Computed values

TlAlV2O8 (C2/m) by r2SCAN shifted to the HSE06 gap => b-axis refractive index at 589 nm 2.11, index of refraction at 589 nm approximately perpendicular to the bc-plane 2.16, refractive index at 589 nm at 7° to the c axis 2.24
orthorhombic MnY2O2Se2 (Cmc21, No. 36) by r2SCAN shifted to the HSE06 gap => n (E ∥ a, λ = 589 nm) 2.61, b-axis refractive index at 589 nm 2.68, refractive index n in the crystallographic c direction at λ = 589 nm 2.48
orthorhombic InTmBa2Se5 (Cmc21, No. 36) by r2SCAN+rVV10 shifted to the HSE06 gap => n (E ∥ a, λ = 589 nm) 2.73, b-axis refractive index at 589 nm 2.67, refractive index n in the crystallographic c direction at λ = 589 nm 2.71
Sr4SnN4 (P-1) by r2SCAN shifted to the HSE06 gap => 589 nm refractive index along an indicatrix axis inclined at 32° to b 2.62, refractive index at 589 nm at 50° to the c axis 2.68, refractive index n at 19° from [100] (λ = 589 nm) 2.80
tetragonal ThSiO4 (I41/amd, No. 141) by r2SCAN shifted to the HSE06 gap => refractive index at 589 nm (E ⊥ c) 1.81, refractive index n in the crystallographic c direction at λ = 589 nm 1.86; vs measured: refractive index = 1.8 (tetragonal, at 589 nm, in the basal plane), refractive index = 1.885 (α, zircon type (thorite), at 589 nm, along c, grown from tungstate melt)
tetragonal AlGaCu2Te4 (I-42m, No. 121) by r2SCAN+rVV10 shifted to the HSE06 gap => refractive index at 589 nm (E ⊥ c) 3.50, refractive index n in the crystallographic c direction at λ = 589 nm 3.62
trigonal MnBiNaCl6 (P-31c, No. 163) by r2SCAN+U+rVV10 shifted to the HSE06 gap => refractive index at 589 nm (E ⊥ c) 1.98, refractive index n in the crystallographic c direction at λ = 589 nm 1.91
monoclinic EuCaBr4 (P2/m, No. 10) by r2SCAN+rVV10 shifted to the HSE06 gap => refractive index at 589 nm normal to the bc plane 1.74, refractive index n in the crystallographic c direction at λ = 589 nm 1.79, b-axis refractive index at 589 nm 1.81
rhombohedral NpHgTl2Br6 (R3, No. 146) by r2SCAN+rVV10 shifted to the HSE06 gap => refractive index at 589 nm (E ⊥ c) 2.07, refractive index n in the crystallographic c direction at λ = 589 nm 2.18
triclinic Nb4MnO12 (P1, No. 1) by r2SCAN+U shifted to the HSE06 gap => refractive index at 589 nm at 14° to the c axis 2.34, b-axis refractive index at 589 nm 2.36, refractive index n at 12° from [100] (λ = 589 nm) 2.39
LaBiO3 (P21/c) by r2SCAN shifted to the HSE06 gap => refractive index at 589 nm normal to the bc plane 2.26, refractive index n in the crystallographic c direction at λ = 589 nm 2.36, b-axis refractive index at 589 nm 2.43
orthorhombic KAsO3 (Pbcn, No. 60) by r2SCAN shifted to the HSE06 gap => n (E ∥ a, λ = 589 nm) 1.70, b-axis refractive index at 589 nm 1.67, refractive index n in the crystallographic c direction at λ = 589 nm 1.63
trigonal SnYCsI6 (P312, No. 149) by r2SCAN+rVV10 shifted to the HSE06 gap => refractive index at 589 nm (E ⊥ c) 2.22, refractive index n in the crystallographic c direction at λ = 589 nm 2.12
triclinic Cs4PoO4 (P-1, No. 2) by r2SCAN+rVV10 shifted to the HSE06 gap => refractive index at 589 nm at 52° to the c axis 1.94, refractive index n at 55° from [100] (λ = 589 nm) 2.00, 589 nm refractive index along an indicatrix axis inclined at 30° to b 2.04
orthorhombic Ni3K2Se4 (Fmmm, No. 69) by r2SCAN shifted to the HSE06 gap => n (E ∥ a, λ = 589 nm) 3.02, b-axis refractive index at 589 nm 3.05, refractive index n in the crystallographic c direction at λ = 589 nm 3.24
trigonal SnCeLiBr6 (P-31c, No. 163) by r2SCAN+U shifted to the HSE06 gap => refractive index at 589 nm (E ⊥ c) 2.00, refractive index n in the crystallographic c direction at λ = 589 nm 1.99